Calculated properties

SevenNet-l3i5+D3(BJ) (machine-learned potential) run on ordered Al0.5Ga0.5S in #8 (remark: without LO-TO splitting) finished: top zone-centre optical mode = 421 cm-1
DFT-r2SCAN run on MgHf4GaC2 in P-6m2 finished: N(EF) = 0.39 per eV per atom
r²SCAN+U run on EuNi(OH)2Cl2 in P3m1 finished: average on-site plus induced spin moment μs per Eu = 6.99 μB, average on-site plus induced spin moment μs per Ni = 1.99 μB
DFT-r2SCAN run on IrMo4Nb5 in #123 finished: shortest Nb–Mo distance = 2.75 Å, shortest Nb–Ir distance = 2.79 Å
DFT (LDA) run on Na4CuBr5 in R3m finished: hole eff. mass (directional harmonic avg.) = 1.057 m₀
DFT-HSE06 run on Ti2WIn in P4/mmm finished: cell volume per atom = 17.3 Å^3/atom
r²SCAN+rVV10 run on CaSO4 in I-42m finished: net magnetization = 0.00 μB/atom
DFT-r2SCAN run on SnMnAgSe4 in #74, 300 K finished: cutoff frequency for 50% of the phonon heat transport in 100 nm grains = 34 cm-1, cutoff frequency for 90% of the phonon heat transport in 100 nm grains = 96 cm-1
DFT-r2SCAN run on NaMnC3N3 in #148 finished: electric field gradient Vzz at Na = 0.71 ×10²¹ V/m², Na-site field-gradient asymmetry parameter = 0.06, modulus of the sodium nuclear quadrupole coupling e²Qq/h = 1.80 MHz, Na NQR frequency ν_NQR (highest line) = 0.899 MHz, electric field gradient Vzz at C = -6.75 ×10²¹ V/m², C-site field-gradient asymmetry parameter = 0.08
DFT-r2SCAN run on Ge(001)/PtTe interface finished: interfacial energy per unit area (γ_int) = 0.51 J/m²
DFT-r2SCAN run on Pd2YSi in #194, (10-10) surface, slab thickness = 3.7 Å finished: density of states N(E) averaged over approximately EF ± 0.2 eV = 0.550 states/eV per atom
DFT-r2SCAN run on SrIrF6 in P-1 finished: bulk modulus = 52 GPa
DFT-r2SCAN run on beta-Na2PO3F finished: shortest P–O distance = 1.51 Å, shortest P–F distance = 1.61 Å, shortest Na–O distance = 2.26 Å, shortest Na–F distance = 2.27 Å
r²SCAN shifted to the HSE06 gap run on Nb4SiSe8 in #160 finished: static index of refraction (electronic only) = 3.47, clamped-ion dielectric permittivity ε(∞) = 12.0, refractive index n (λ = 589 nm) = 3.29, Δn (long-wavelength limit) = 0.123, 589 nm birefringence = 0.054, threshold energy for direct absorption of 1 per micrometer = 1.04 eV
DFT-HSE06 run on Ni3P4O14 in #1 finished: computed E_gap = 0.74 eV
r²SCAN+rVV10 run on GdAg3Cl6 in C2 finished: effective density of states in the valence band at 300 K = 6.1e+20 cm^-3, separation of the two highest valence bands in the VBM spin channel = 0.05 eV, splitting between the highest spin-up and highest spin-down valence states = 0.00 eV
PBEsol+U run on ordered Ba0.5Ca0.5TiO3 in #25 finished: computed lowest direct band-gap energy E_dir = 2.770 eV
r²SCAN+rVV10 run on Bi2Po2S in #166 finished: shortest Bi–S distance = 3.02 Å, shortest Bi–Po distance = 3.11 Å
DFT-r2SCAN run on CuLiO2 in #12, 300 K finished: κL = 16 W m⁻¹ K⁻¹, lattice thermal conductivity κ_pure of isotopically pure material = 16 W m⁻¹ K⁻¹, polycrystalline lattice thermal conductivity (100 nm grain size) = 12 W m⁻¹ K⁻¹, thermal diffusivity due to phonons = 4.6 mm²/s, constant-volume volumetric heat capacity ρc_v = 3.36 MJ/(m³ K), heat-capacity-weighted anharmonic linewidth (% of frequency) = 3.7
PET-OMat-S+D3(BJ) (machine-learned potential) run on Al2CaSe4 in #97 finished: minimum optical phonon frequency ω_min at the Γ point (imaginary modes negative) = 57.91 cm-1, average lattice thermal conductivity at 300 K = 2.129 W m⁻¹ K⁻¹, phonon thermal conductivity κph in the plane normal to c at 300 K = 1.320 W m⁻¹ K⁻¹, κL along the c axis at 300 K = 3.745 W m⁻¹ K⁻¹, average κL at 300 K (isotopically pure) = 2.156 W m⁻¹ K⁻¹
r²SCAN+rVV10 run on ordered Mg0.5Hg0.5Br2 in #166 finished: average QTAIM charge of Mg = 1.71 e, average QTAIM charge of Hg = 0.76 e, average QTAIM charge of Br = -0.62 e
PBEsol+SOC run on Al2Ni2Co, (001)-oriented film, approximately 7 Å thick, indexed in the ordered unit cell, with Ag on the outermost Ni sites finished: density of states N(E) averaged over approximately EF ± 0.2 eV = 0.364 states/eV per atom, maximum local spin moment = 0.338 μB, largest magnitude of the atomic orbital moment μL = 0.011 μB
DFT-r2SCAN run on Co8YLa3P8 in #123 finished: N_5d(EF) of La in states/(eV·La atom) = 0.57, N_4f(EF) of La in states/(eV·La atom) = 0.11, N_4d(EF) of Y in states/(eV·Y atom) = 0.35, N_3d(EF) of Co in states/(eV·Co atom) = 0.59, N_3p(EF) of P in states/(eV·P atom) = 0.25
DFT-r2SCAN run on ZnMgY in #189 finished: electron-phonon coupling strength = 0.46, Σλ_ν/λ for the three lowest phonon branches (ν = 1–3) = 28 %, superconducting Tc = 0.59 K, anisotropic Tc = 0.65 K, Tc (McMillan) = 0.69 K, critical temperature Tc estimated with the Allen–Dynes equation = 0.70 K
DFT-HSE06 run on Y2Be2SiO7 in P21 finished: computed E_gap = 6.23 eV
DFT-HSE06 run on hafnium silicate (HfSiO4) in #141, defect pair of P substituting for Si and F substituting for O finished: metastable (2+/+) level relative to the valence band maximum = 4.43 eV, metastable (2+/+) level's depth below the conduction band minimum = 2.81 eV, metastable (+/0) level relative to the valence band maximum = 3.23 eV, metastable (+/0) level's depth below the conduction band minimum = 4.01 eV, metastable (0/−) level relative to the valence band maximum = 6.99 eV, metastable (0/−) level's depth below the conduction band minimum = 0.25 eV
DFT-r2SCAN run on BaLa3O3 in P4/nmm finished: maximum local moment m_max = 0.15 μB, saturation magnetisation μ_0M_s = 0.10 T, magnitude of the spin polarization at the Fermi level = 5 %
PET-OMat-S+D3(BJ) (machine-learned potential) run on ZrSn3SSe7 in P3m1 finished: minimum optical phonon frequency ω_min at the Γ point (imaginary modes negative) = 16.99 cm-1
r²SCAN+rVV10 run on CuP10 in P-1 finished: stiffness matrix element C44 = 39.0 GPa, stiffness matrix element C55 = 11.3 GPa, stiffness matrix element C66 = 14.2 GPa, stiffness matrix element C14 = 2.1 GPa, stiffness matrix element C15 = -0.8 GPa, stiffness matrix element C16 = -3.6 GPa
DFT-r2SCAN run on PdPtB in P2/m finished: rigidity modulus = 51.0 GPa, Young's modulus = 142 GPa, Poisson's coefficient ν = 0.39, D_calc = 13.4 g/cm³, bulk modulus B = 207 GPa, elastic anisotropy index Aᵁ = 2.0
DFT-HSE06 run on GaPt4Sc5 in #123, (110) surface, slab thickness = 4.6 Å finished: density of states N(E) averaged over approximately EF ± 0.2 eV = 0.548 states/eV per atom
DFT-r2SCAN run on Mn9W2Hf in #166 finished: hafnium 5d occupation number per atom = 3.3, barycentre of the filled part of the Hf 5d band referenced to the Fermi energy = -2.32 eV, tungsten 5d occupation number per atom = 5.1, barycentre of the filled part of the W 5d band referenced to the Fermi energy = -2.47 eV, manganese 3d occupation number per atom = 5.7, barycentre of the filled part of the Mn 3d band referenced to the Fermi energy = -2.82 eV